At the BEEF-vdW level, K2CaSnS4 (P2/m, #10) (remark: without LO-TO splitting) shows a highest zone-center phonon of 272 cm⁻¹. At the r2SCAN+U level, PuMoO6 (P21/c) shows an energy above hull of 16 meV/atom and a density of 5.32 g/cm³. According to r2SCAN+rVV10, Cs2ErInBr6 (P2_1/c, #14) has a formation energy of -1.85 eV per atom. At the PET-OMAD-S (machine-learned potential) level, Ga2ScAl3N4P2 (Cm, #8) shows a bulk modulus of 124 GPa. At the r2SCAN level, Mn4FeGa (C2/m, #12) shows a lead of parallel spins over the best other order of -171.2 meV per magnetic atom. At the r2SCAN+rVV10 with HSE06 band edges level, cubic CdS(100) covered by In4Se3(010) shows a valence offset (film less substrate) of 1.97 eV and a conduction offset (film less substrate) of 0.48 eV. According to HSE06, hexagonal GeSb4Te7 has a theoretical least direct gap of 0.54 eV and a theoretical band gap with spin-orbit coupling of 0.09 eV. In experiments on GeSb4Te7 (amorphous), the optical gap is 0.5 eV (film, optical transmission). At the r2SCAN level, Y6Pt2Al (Immm, #71) shows a shear modulus of 29.1 GPa, a Young's modulus of 76.3 GPa, a Poisson ratio of 0.31, a density of 6.65 g/cm³, a hydrostatic bulk modulus of 66.1 GPa and a universal anisotropy index of 0.06. According to r2SCAN, Heusler Pd2MnIn has a reflectance (450 nm) of 41 %, a reflectance (550 nm) of 45 %, a reflectance (633 nm) of 55 % and a reflectance (650 nm) of 59 %. According to HSE06, a substitutional Bi impurity at the Si site in amorphous Si0.3333O0.6667 (remark: this method failed its lab check; a learned potential made the glass; HSE06 spreads holes too much in silica) has a standard deviation over sites of the transition level above valence band (+1/0) of 0.42 eV and a standard deviation over sites of the transition level above valence band (0/-1) of 0.08 eV. At the r2SCAN level, CdBe2S2Se (Imm2) (+0.8% uniaxial strain along [100]) shows a static dielectric constant of 8.9. According to r2SCAN, SbBO4 (I4_1/amd, #141) (at 300 K) has a lattice thermal conductivity within one 100 nm grain (a) of 12 W/(m K), a lattice thermal conductivity within one 100 nm grain (b) of 12 W/(m K) and a lattice thermal conductivity within one 100 nm grain (c) of 15 W/(m K). At the r2SCAN+rVV10 level, ZrTe5 (Cmcm, #63) shows a bulk modulus of 24 GPa. At the r2SCAN level, LiCoUS3 (P2_1/m, #11) shows a volume of 18.9 Å³ per atom. According to HSE06, a H–Li defect pair (H_i–Li_Mg) in B1 MgO has a transition level above valence band (0/-2) of 5.61 eV and a transition level below conduction band (0/-2) of 0.93 eV. According to GW (G0W0@r2SCAN), SnSO4 (Pnma, #62) has a theoretical least direct gap of 6.72 eV, a quasiparticle weight at valence top of 0.81, a quasiparticle weight at conduction bottom of 0.84, a theoretical band gap with spin-orbit coupling of 6.52 eV and a theoretical least direct gap with spin-orbit coupling of 6.68 eV. According to r2SCAN, foordite (SnNb2O6) (at 300 K) has a frequency below which heat is carried (50%) of 57 cm-1 and a frequency below which heat is carried (90%) of 343 cm-1. According to r2SCAN+SOC, Ta2Si (I4/mcm, #140) (-0.8% uniaxial strain along [100]) has a theoretical band gap of 0.00 eV. In the lab, unstrained Ta2Si (I4/mcm) shows a band gap of 0 eV (metallic, no gap). According to r2SCAN, Ta4Ni3 (P6/mmm, #191) has a bulk modulus of 226 GPa. At the r2SCAN+U level, LuV2O6 (P-1) (at 300 K) shows a median free path (heat carriers) of 41 nm, a median speed (heat carriers) of 2.8 km/s and a median lifetime (heat carriers) of 13 ps. At the PET-MAD-S 1.6 (machine-learned potential) level, BaZn3Al4 (P4/mmm) shows an elastic constant C44 of 49.98 GPa, a Poisson's ratio (Hill average) of 0.238, a longitudinal speed of sound in a polycrystal of 4.968 km/s, a transverse speed of sound in a polycrystal of 2.913 km/s and an elastic Debye temperature of 353.6 K. According to r2SCAN, Y3Zn2Al7 (R-3m, #166) has a permittivity at 633 nm (ε1) of -4.6 and a permittivity at 633 nm (ε2) of 32. According to r2SCAN, Ba2Mg(BO3)2 (R-3m) (at 300 K) has a frequency below which heat is carried (50%) of 72 cm-1 and a frequency below which heat is carried (90%) of 255 cm-1. At the r2SCAN level, Y6SnAs2S3 (C2/m) shows a states at the Fermi level of 0.31 per eV per atom.